First-principles data

Formula & Method & Remark & Result \\
\hline
R-3m RbSmO2(0001) on P63mc ZnO(0001)A, fit 2 & r2SCAN+rVV10 & - & interface separation energy 0.588 J/m^2; smallest cross-interface atomic separation 2.78 Å; interface dipole -1.72 eV \\
hexagonal WC(10$\bar{1}$0)/CsCl-type NdZn(110) & r2SCAN+rVV10 & - & interface separation energy 3.40 J/m^2; smallest cross-interface atomic separation 2.05 Å; work function difference (film minus the substrate) 2.07 eV \\
Fm-3m Pt(111) on R3m Sb2TeSe2(0001) & r2SCAN+rVV10 & this method failed a lab check: work of separation & interface separation energy 1.45 J/m^2 \\
monoclinic CuAl(11$\bar{2}$)/tetragonal FeGa$_3$(101) & r2SCAN+rVV10 & this method failed a lab check: work of separation & interface separation energy 2.92 J/m^2 \\
orthorhombic PtO$_2$(010)/rhombohedral Bi$_4$Te$_3$(10$\bar{1}$4) & r2SCAN+rVV10 & - & interface separation energy 2.09 J/m^2; smallest cross-interface atomic separation 2.20 Å; interface dipole 3.19 eV \\
tetragonal MgF$_2$(100)/orthorhombic BaTiO$_3$(100) & r2SCAN+rVV10 & - & interface separation energy 0.650 J/m^2; smallest cross-interface atomic separation 1.96 Å; interface dipole 0.644 eV \\
Pm-3m TiIr3(110) on Imma MgB7(001) & r2SCAN+rVV10 & this method failed a lab check: work of separation & interface separation energy 3.93 J/m^2 \\
cubic BaF$_2$(110)/orthorhombic MgB$_7$(011) & r2SCAN+rVV10 & - & interface separation energy 0.935 J/m^2; smallest cross-interface atomic separation 1.90 Å; interface dipole -1.83 eV \\
R3m InSe(0001) on C2/c SrAl4O7(100) & r2SCAN+rVV10 & - & interface separation energy 0.297 J/m^2; smallest cross-interface atomic separation 2.94 Å; interface dipole 0.231 eV \\
orthorhombic SrN$_6$(001)/rock-salt MgO(100) & r2SCAN+rVV10 & - & interface separation energy 0.42 J/m^2; smallest cross-interface atomic separation 2.33 Å; interface dipole 0.68 eV \\
cubic Sc$_2$O$_3$(110)/orthorhombic CrSBr(001) & r2SCAN+rVV10 & - & interface separation energy 0.413 J/m^2; smallest cross-interface atomic separation 2.95 Å; interface dipole -0.180 eV \\
Ag(001) on top of C49-type ZrSi$_2$(111) & r2SCAN+rVV10 & - & work of interfacial separation per unit area 1.86 J/m^2; work of adhesion (limited to the metal's work of cohesion) 1.86 J/m^2; equilibrium contact angle 64 degrees; interfacial spacing d 1.74 Å \\